Computed values

| formula | symmetry | functional | result |
|---|---|---|---|
| SrCa5Au6 | Cmmm | r²SCAN | energy above hull 49 meV/atom; cohesive energy 3.53 eV/atom; states at Fermi level 0.68 per eV per atom; unenhanced Sommerfeld coefficient 19.2 mJ/(mol K²); density 8.43 g/cm³; formation energy with spin-orbit coupling -0.801 eV/atom |
| Mn4O7F | Pc | r²SCAN+U | energy above hull 53 meV/atom; states at Fermi level 0.03 per eV per atom; unenhanced Sommerfeld coefficient 0.8 mJ/(mol K²); density 5.05 g/cm³ |
| Ni8GaSi2 | C2/m | r²SCAN | energy above hull 58 meV/atom; cohesive energy 4.84 eV/atom; states at Fermi level 0.64 per eV per atom; unenhanced Sommerfeld coefficient 16.6 mJ/(mol K²); density 8.30 g/cm³ |
| Ba2YTe3 | C2/m | r²SCAN+rVV10 | energy above hull 42 meV/atom; cohesive energy 4.61 eV/atom; states at Fermi level 0.36 per eV per atom; unenhanced Sommerfeld coefficient 5.16 mJ/(mol K²); density 5.55 g/cm³; formation energy with spin-orbit coupling -1.885 eV/atom |